[r2SCAN] Am(HF)(BF₄)₂F (P2₁/m): H 1s electron count per atom (filled states) = 0.3, normalized first moment of the occupied H 1s projected density of states about the VBM = -8.86 eV, F 2p electron count per atom (filled states) = 5.5, normalized first moment of the occupied F 2p projected density of states about the VBM = -5.18 eV
[r2SCAN] W2B (I4/mcm), Zr substituting for W, 1 in 16: cell length a = 5.588 angstrom, lattice parameter c = 4.791 angstrom, ⟨dNN⟩ (dopant site, 15-fold coordination) = 2.810 angstrom, lattice volume change on a per-atom basis = 1.647 %
[r2SCAN with spin–orbit coupling] RuAl₂ intermetallic (I4/mmm), conduction electrons (remark: The undoped crystal's own electrons and holes change the coefficient by 10 μV/K or more up to 10²⁰ per cm³ at 300 K, up to 10²¹ at 600 K and up to 10²¹ at 900 K, and the second set's often at heavier doping and lower temperature too. Those values, of which some even have their sign reversed, hang on the overlap, and on giving electrons and holes the same relaxation time. HSE06 gives these bands a gap of 0.45 eV): max. power factor/τ (T = 300 K) = 29 ×10¹⁰ W/(m K² s), max. power factor/τ (T = 600 K) = 68 ×10¹⁰ W/(m K² s), max. power factor/τ (T = 900 K) = 67 ×10¹⁰ W/(m K² s)
[r2SCAN] La2NiRh (P21/m): Ni-site Vzz = 3.94 ×10²¹ V/m², quadrupole asymmetry parameter for nickel = 0.35, Ni quadrupolar coupling constant CQ (absolute value) = 15.4 MHz, highest nuclear quadrupole resonance frequency of nickel = 7.87 MHz, Rh-site Vzz = 5.73 ×10²¹ V/m², quadrupole asymmetry parameter for rhodium = 0.94
[r2SCAN] YAu₆Al intermetallic (C2/m): unscreened free-electron (Drude) plasma energy = 5.13 eV, smallest eigenvalue of the unscreened plasma frequency tensor = 4.23 eV, ħω of the lowest plasmon = 11.44 eV, localised surface plasmon Q factor (−ε1/ε2) for 633 nm light = 0.62, solar absorptance αs (opaque) = 32 %, VLT (10 nm film) = 25 %
[r2SCAN] TiAuZnAl intermetallic (Pmmm): Al 3p electron count per atom (filled states) = 2.7, aluminum 3p band centre (filled states only, Fermi level at zero) = -3.47 eV
[r2SCAN] cesium thallium zirconium fluoride (CsTlZrF₆) (P312): nearest-neighbour bond length d(Zr–F) = 2.02 angstrom, nearest-neighbour bond length d(Tl–F) = 2.76 angstrom, nearest-neighbour bond length d(Cs–F) = 3.04 angstrom
[r2SCAN] ScNiZn₂ intermetallic (F-43m): plasma frequency ωp = 5.29 eV, root mean square (RMS) electron velocity on the Fermi surface = 5.16 ×10⁵ m/s, ρλ = 9.50 ×10⁻¹⁶ Ω m²
[r2SCAN with spin–orbit coupling] NaInSi₂O₆ clinopyroxene, conduction electrons: Seebeck coefficient at 600 K and a carrier concentration of 1e+18 cm⁻³ = -478 uV/K, Seebeck coefficient at 600 K and a carrier concentration of 1e+19 cm⁻³ = -282 uV/K, Seebeck coefficient at 600 K and a carrier concentration of 1e+20 cm⁻³ = -113 uV/K
[r2SCAN] niobium molybdenum silicide (Nb₃Mo₃Si₂) (R32): stiffness coefficient c11 = 389 GPa, stiffness coefficient c12 = 142 GPa, stiffness coefficient c13 = 151 GPa, stiffness coefficient c33 = 374 GPa, stiffness coefficient c44 = 133 GPa, stiffness coefficient c14 = 15.7 GPa
[HSE06] Pb₂CoTeO₆ (R-3): total magnetic moment per atom = 0.30 μB per atom
[r2SCAN+rVV10] NiPSe3 (C2/m): dν/dP of the highest-wavenumber mode = 1.9 cm-1/GPa, γi of the highest-frequency mode = 0.10, minimum Grüneisen coefficient of vibrational modes with wavenumbers of at least 50 cm-1 = -0.2, bulk modulus B = 28 GPa
[r2SCAN+rVV10 shifted to the HSE06 gap] C5H8AgBrN2 (C2/c): direct absorption edge (α = 1 μm⁻¹) = 4.08 eV, computed offset of the absorption onset above the band gap = 0.05 eV, direct absorption edge (α = 10 μm⁻¹) = 5.74 eV, direct absorption coefficient at 589 nm = 0.00 per μm, η_max of an ideal 0.5 μm thick solar cell (direct transitions only) = 0.0 %
[r2SCAN] NdTbCu₂O₂Te₂ (P4mm): mn* parallel to the (001) plane = 2.6 m₀, electron effective mass along the c axis = 0.60 m₀
[r2SCAN] SrGeN₂ (C2/c), at 300 K: phonon thermal conductivity along the a axis = 4.1 W/m·K, lattice thermal conductivity along [010] = 4.0 W/m·K, lattice part of the thermal conductivity along c = 2.2 W/m·K
[HSE06] Zn₃NCl₂I (Pm): computed band gap = 2.52 eV